Simulation summary

## K4SiSe4 in #137
r2SCAN+rVV10 results
conventional cell volume (18 atoms): 563.8 Å³

## CaAu2 in #139
DFT-PBE results
unit cell volume: 131.7 Å³
number of formula units Z: 2
volume per atom: 21.95 Å³

## KCoHf2F11 in C2/m
PBE+U results
unit cell volume: 465.0 Å³
number of formula units Z: 2

## CoNi2 in #141
DFT-PBEsol results
conventional cell volume (Z = 8): 249.6 Å³

## TiRuW2N4 in #38
DFT-r2SCAN results
unit cell volume (Z = 2): 161.6 Å³

## NaNbN2 in #194
DFT-r2SCAN results
unit cell volume: 95.68 Å³
number of atoms in the cell: 8

## Pd2Te3 in #194
rev-vdW-DF2 results
volume of the conventional unit cell (Z = 2): 234.6 Å³

## Zn3SSe2 in #44
r2SCAN+SOC results
volume of the conventional unit cell: 259.5 Å³
number of atoms in the cell: 12

## AlGaTe2 in Cm
rVV10 results
cell volume V: 766.3 Å³
number of formula units Z: 6

## antimony tritelluride in #166
DFT (LDA) results
unit cell volume (hexagonal axes, 30 atoms): 922.3 Å³
volume per atom: 30.74 Å³

## MgHgZn2TeSe3 in #1
DFT-r2SCAN results
cell volume V: 213.0 Å³
number of atoms in the cell: 8

## Ga7AlAs8 in #216
DFT-HSE06 results
unit cell volume: 1467 Å³
number of atoms in the cell: 64
volume per atom: 22.92 Å³

## Fe4Si3Ge in #229
DFT-r2SCAN results
volume of the conventional unit cell: 168.5 Å³
number of atoms in the cell: 16

## Cd4Se3Te in #25
AM05 results
cell volume: 240.4 Å³
number of formula units Z: 1
volume per atom: 30.05 Å³

## CoPtO4 in #31
DFT-r2SCAN results
unit cell volume: 115.7 Å³
number of formula units Z: 2

## NiSbTe in #31
r2SCAN+SOC results
cell volume: 132.3 Å³
number of formula units Z: 2